First-principles data

Sc<sub>6</sub>Ga<sub>2</sub>BC (Fm-3m, no. 225) / PBEsol / net magnetization: 0.00 μB per atom